Computed values

## As2 Ba2 O1 Sr2 in I4/mmm
r2SCAN+rVV10 results
calculated band gap: 0.9 eV

## B5 Co1 O10 Yb1 in P2₁/c
DFT-HSE06 results
calculated band gap: 3.5 eV

## Al1 Li1 O1 S1 in Pmc2₁
DFT-HSE06 results
calculated band gap: 5.1 eV

## AgMg2GaTe4 in I-42m
GW (G₀W₀@r2SCAN) results
calculated band gap: 2.6 eV

## ZrIrCuIn in F-43m
rSCAN results
calculated band gap: 0.0 eV

## orthorhombic CHN
r2SCAN+D3(BJ) results
calculated band gap: 6.8 eV

## Cl7 Hg3 Rb1 in C2/m
DFT-HSE06 results
calculated band gap: 3.5 eV

## ordered Cd₀.₂₅Hg₀.₅Zn₀.₂₅Te in I4̄
CAM-B3LYP results
calculated band gap: 3.0 eV

## Ge2 O7 Y2 in P2₁/m
DFT-HSE06 results
calculated band gap: 5.6 eV

## Cu2V0.5As1.5O7 in C2/c, random alloy
DFT-HSE06 results
calculated band gap: 3.7 eV

## Bi1 Ca2 Cd1 Sb1 in Cmc2₁
DFT-HSE06 results
calculated band gap: 0.6 eV

## Sc2TeSe in P63/mmc
DFT-HSE06 results
calculated band gap: 0.0 eV

## Ag2 Sn1 Te3 in Fdd2, (010) slab, 6.8 Å thick layer
HISS results
remark: doubtful: the gap is so narrow that the bands may be crossed or inverted
calculated band gap: 0.1 eV
lab value: bulk Ag2 Sn1 Te3 (phase not stated): band gap = 0.08 eV (electrical)

## RbCdHfF7 in Cmcm
DFT-r2SCAN results
calculated band gap: 6.0 eV

## Pb2MgSeTe2 in I4/mmm
DFT-HSE06 results
calculated band gap: 1.1 eV

## C₄H₇BrINS₂ in Cc
DFT-HSE06 results
calculated band gap: 3.4 eV

## Ag1 Al4 in R3̄m, -1.2% [11̄00] uniaxial strain
DFT (LDA) results
calculated band gap: 0.0 eV

## anti-CdI2-type Ta₂C, (112̄0) in-plane biaxial strain of -0.8%
r2SCAN+SOC results
calculated band gap: 0.0 eV
lab value: unstrained Ta2C (P-3m1): band gap = 0 eV (a metal, no gap)

## LiLa2FeO6 in R-3
DFT-HSE06 results
calculated band gap: 2.8 eV

## ordered Sc₀.₇₅Al₀.₂₅N in Cmmm
HSE12s results
calculated band gap: 1.5 eV

## RbScZnBrCl5 in P1
DFT-PBEsol results
calculated band gap: 3.4 eV

## Cr1 Li2 Na1 O4 in I4̄2m, P = 5 GPa
DFT-r2SCAN results
calculated band gap: 0.0 eV

## La2 O12 S3 in R3̄c
DFT-HSE06 results
calculated band gap: 7.5 eV

## C₁₈H₁₂N₆NiS₄ in P1̄, P = 4 GPa
DFT (LDA) results
calculated band gap: 0.9 eV